Computed values

* wurtzite BeS [P6₃mc], +0.75% biaxial strain in the (11-20) plane: r2SCAN theoretical band-gap energy 4.09 eV [expt.: unstrained BeS (F-43m): band gap 5.5 eV]
* Li₂Sc₂PaSe₆ [C2/m]: HSE06 theoretical band-gap energy 1.63 eV